Task: estimate the DFT-HSE06 result for V_O in Ra2B5O9I (space group Pnn2, #34) (4c site (0.23, 0.3, 0.05)) (remark: further charges may be stable).
Answer: transition level (2+/0) above Ev 3.18 eV and transition level (2+/0) below Ec 2.17 eV